First-principles data

Calculations on rock-salt CsF (Fm-3m) with rSCAN yield a volume of the unit cell (8 atoms) of 216.9 Å³ and a volume per atom of 27.11 Å³.
Calculations on rhombohedral Na$_{2}$LiInBr$_{6}$ (R3, rhombohedral) with DFT-r2SCAN yield a unit cell volume (hexagonal axes, Z = 3) of 889.8 Å³ and a volume per atom of 29.66 Å³.